r2SCAN+rVV10 gives monoclinic Sn$_6$TeSe$_3$S$_2$ in C2/m, No. 12 an elastic stiffness C11 of 83.1 GPa, an elastic stiffness C12 of 18.9 GPa, an elastic stiffness C13 of 20.8 GPa, an elastic stiffness C22 of 75.3 GPa, an elastic stiffness C23 of 40.8 GPa and an elastic stiffness C33 of 54.5 GPa.

r2SCAN gives monoclinic PtGeAs in P2$_1$/c, No. 14 an elastic stiffness C46 of -24.8 GPa.

r2SCAN gives tetragonal ordered Hf$_{0.5}$Ti$_{0.5}$N in P4/mmm, No. 123 an elastic stiffness C11 of 516 GPa, an elastic stiffness C12 of 205 GPa, an elastic stiffness C13 of 122 GPa, an elastic stiffness C33 of 613 GPa, an elastic stiffness C44 of 148 GPa and an elastic stiffness C66 of 237 GPa.

r2SCAN gives SrPdZrS3 in P21/m an elastic stiffness C11 of 81.3 GPa, an elastic stiffness C12 of 45.5 GPa, an elastic stiffness C13 of 70.2 GPa, an elastic stiffness C22 of 150 GPa, an elastic stiffness C23 of 51.7 GPa and an elastic stiffness C33 of 79.3 GPa.

r2SCAN gives monoclinic La$_2$Ru$_2$Si in C2/c, No. 15 an elastic stiffness C11 of 138 GPa, an elastic stiffness C12 of 68.2 GPa, an elastic stiffness C13 of 86.7 GPa, an elastic stiffness C22 of 89.9 GPa, an elastic stiffness C23 of 87.9 GPa and an elastic stiffness C33 of 167 GPa.

r2SCAN+rVV10 gives Ta2Te3 in C2/m an elastic stiffness C11 of 42.9 GPa, an elastic stiffness C12 of 15.9 GPa, an elastic stiffness C13 of 13.7 GPa, an elastic stiffness C22 of 135 GPa, an elastic stiffness C23 of 24.6 GPa and an elastic stiffness C33 of 173 GPa.

r2SCAN+rVV10 predicts that monoclinic Ge$_2$AsTe$_6$ in C2/c, No. 15 has an elastic stiffness C11 of 69.8 GPa, an elastic stiffness C12 of 29.2 GPa, an elastic stiffness C13 of 30.9 GPa, an elastic stiffness C22 of 49.8 GPa, an elastic stiffness C23 of 18.6 GPa and an elastic stiffness C33 of 55.9 GPa.

r2SCAN gives orthorhombic vanadium-gallium in Cmcm, No. 63 an elastic stiffness C11 of 240 GPa, an elastic stiffness C12 of 95.8 GPa, an elastic stiffness C13 of 126 GPa, an elastic stiffness C22 of 293 GPa, an elastic stiffness C23 of 67.2 GPa and an elastic stiffness C33 of 315 GPa.

r2SCAN+U predicts that YMnGaO5 in Pbam has an elastic stiffness C44 of 76.6 GPa, an elastic stiffness C55 of 95.8 GPa and an elastic stiffness C66 of 93.8 GPa.

r2SCAN+rVV10 and r2SCAN predicts that orthorhombic Ba$_2$SnS$_4$ in Ama2, No. 40 has an elastic stiffness C11 of 55.2 GPa, an elastic stiffness C12 of 21.7 GPa, an elastic stiffness C13 of 28.7 GPa, an elastic stiffness C22 of 43.4 GPa, an elastic stiffness C23 of 18.4 GPa and an elastic stiffness C33 of 76.0 GPa.

r2SCAN gives triclinic Mg$_2$In$_3$Ga$_2$ in P$\bar{1}$, No. 2 an elastic stiffness C45 of -3.9 GPa, an elastic stiffness C46 of -0.2 GPa and an elastic stiffness C56 of 2.8 GPa.

r2SCAN+U predicts that Sr5Fe4WO15 in C2/m has an elastic stiffness C11 of 277 GPa, an elastic stiffness C12 of 106 GPa, an elastic stiffness C13 of 102 GPa, an elastic stiffness C22 of 289 GPa, an elastic stiffness C23 of 87.5 GPa and an elastic stiffness C33 of 297 GPa.

r2SCAN+rVV10 gives triclinic CdC$_2$O$_4$·3H$_2$O in P$\bar{1}$, No. 2 an elastic stiffness C11 of 87.7 GPa, an elastic stiffness C12 of 22.8 GPa, an elastic stiffness C13 of 23.5 GPa, an elastic stiffness C22 of 47.0 GPa, an elastic stiffness C23 of 24.8 GPa and an elastic stiffness C33 of 38.0 GPa.

r2SCAN gives tetragonal Sc$_4$CoZn$_3$ in P4/mmm, No. 123 an elastic stiffness C11 of 134 GPa, an elastic stiffness C12 of 58.9 GPa, an elastic stiffness C13 of 65.0 GPa, an elastic stiffness C33 of 125 GPa, an elastic stiffness C44 of 73.1 GPa and an elastic stiffness C66 of 69.0 GPa.

r2SCAN gives rhombohedral Ti$_4$Ni$_3$Ga in R$\bar{3}$m, No. 166 an elastic stiffness C11 of 216 GPa, an elastic stiffness C12 of 143 GPa, an elastic stiffness C13 of 108 GPa, an elastic stiffness C33 of 236 GPa, an elastic stiffness C44 of 24.8 GPa and an elastic stiffness C14 of 0.5 GPa.

r2SCAN predicts that monoclinic Mg$_2$Pd$_4$Ga$_3$ in C2/m, No. 12 has an elastic stiffness C11 of 175 GPa, an elastic stiffness C12 of 86.2 GPa, an elastic stiffness C13 of 59.8 GPa, an elastic stiffness C22 of 197 GPa, an elastic stiffness C23 of 83.4 GPa and an elastic stiffness C33 of 158 GPa.

r2SCAN predicts that monoclinic Mg$_3$SeS$_2$ in Cc, No. 9 has an elastic stiffness C11 of 89.9 GPa, an elastic stiffness C12 of 42.8 GPa, an elastic stiffness C13 of 36.3 GPa, an elastic stiffness C22 of 89.8 GPa, an elastic stiffness C23 of 36.5 GPa and an elastic stiffness C33 of 96.0 GPa.

r2SCAN predicts that orthorhombic CrRu$_3$Al$_2$ in Cmmm, No. 65 has an elastic stiffness C44 of 138 GPa, an elastic stiffness C55 of 139 GPa and an elastic stiffness C66 of 112 GPa.

r2SCAN gives tetragonal YbFe$_2$Ge$_2$ in I4/mmm, No. 139 an elastic stiffness C11 of 118 GPa, an elastic stiffness C12 of 70.7 GPa, an elastic stiffness C13 of 72.8 GPa, an elastic stiffness C33 of 183 GPa, an elastic stiffness C44 of 52.2 GPa and an elastic stiffness C66 of 69.1 GPa.

r2SCAN predicts that monoclinic Pr$_2$Cu$_2$Cd in C2/m, No. 12 has an elastic stiffness C44 of 19.2 GPa, an elastic stiffness C55 of 26.0 GPa, an elastic stiffness C66 of 25.9 GPa, an elastic stiffness C15 of -0.7 GPa, an elastic stiffness C25 of -0.3 GPa and an elastic stiffness C35 of 0.1 GPa.

r2SCAN+rVV10 gives AgNb2Se4S2 in C2/m an elastic stiffness C11 of 39.1 GPa, an elastic stiffness C12 of 11.1 GPa, an elastic stiffness C13 of 20.7 GPa, an elastic stiffness C22 of 166 GPa, an elastic stiffness C23 of 26.3 GPa and an elastic stiffness C33 of 111 GPa.

r2SCAN gives orthorhombic Ho$_3$FeB$_7$ in Cmcm, No. 63 an elastic stiffness C11 of 357 GPa, an elastic stiffness C12 of 87.1 GPa, an elastic stiffness C13 of 80.9 GPa, an elastic stiffness C22 of 344 GPa, an elastic stiffness C23 of 81.4 GPa and an elastic stiffness C33 of 392 GPa.

r2SCAN gives triclinic SrAgW$_2$O$_8$ in P$\bar{1}$, No. 2 an elastic stiffness C44 of 39.4 GPa, an elastic stiffness C55 of 51.4 GPa, an elastic stiffness C66 of 53.7 GPa, an elastic stiffness C14 of -13.8 GPa, an elastic stiffness C15 of -12.6 GPa and an elastic stiffness C16 of 7.2 GPa.

r2SCAN predicts that orthorhombic EuGe in Cmcm, No. 63 has an elastic stiffness C44 of 24.6 GPa, an elastic stiffness C55 of 56.5 GPa and an elastic stiffness C66 of 27.2 GPa.

r2SCAN gives orthorhombic SrRhGa$_4$ in Pmma, No. 51 an elastic stiffness C11 of 118 GPa, an elastic stiffness C12 of 64.5 GPa, an elastic stiffness C13 of 36.9 GPa, an elastic stiffness C22 of 123 GPa, an elastic stiffness C23 of 43.4 GPa and an elastic stiffness C33 of 91.1 GPa.

r2SCAN predicts that La5MgZn6 in Immm has an elastic stiffness C11 of 73.6 GPa, an elastic stiffness C12 of 33.2 GPa, an elastic stiffness C13 of 21.6 GPa, an elastic stiffness C22 of 70.7 GPa, an elastic stiffness C23 of 41.0 GPa and an elastic stiffness C33 of 69.4 GPa.

r2SCAN predicts that Ba4AlSbO8 in Cmmm has an elastic stiffness C11 of 206 GPa, an elastic stiffness C12 of 71.4 GPa, an elastic stiffness C13 of 29.6 GPa, an elastic stiffness C22 of 183 GPa, an elastic stiffness C23 of 69.7 GPa and an elastic stiffness C33 of 205 GPa.

r2SCAN+U predicts that Tutton salt Cs$_2$Co(SO$_4$)$_2$·6H$_2$O has an elastic stiffness C46 of 0.0 GPa.

r2SCAN gives Sc3ZrO in Cm an elastic stiffness C44 of 37.5 GPa, an elastic stiffness C55 of 51.1 GPa, an elastic stiffness C66 of 51.2 GPa, an elastic stiffness C15 of 0.7 GPa, an elastic stiffness C25 of -0.4 GPa and an elastic stiffness C35 of -2.4 GPa.

r2SCAN predicts that monoclinic SrGeS$_2$ in Pm, No. 6 has an elastic stiffness C46 of -1.4 GPa.

r2SCAN predicts that hexagonal CaAu$_6$Zn$_4$ in P$\bar{6}$m2, No. 187 has an elastic stiffness C11 of 125 GPa, an elastic stiffness C12 of 110 GPa, an elastic stiffness C13 of 91.4 GPa, an elastic stiffness C33 of 128 GPa and an elastic stiffness C44 of 20.1 GPa.

r2SCAN+rVV10 predicts that C6H8K2O8 in P21/c has an elastic stiffness C46 of -1.3 GPa.